DFT results

With r²SCAN, we obtain for BaAu₂O₄ (I4₁/a, No. 88) a nearest-neighbour Au–O distance of 2.01 Å and a nearest-neighbour Ba–O distance of 2.76 Å.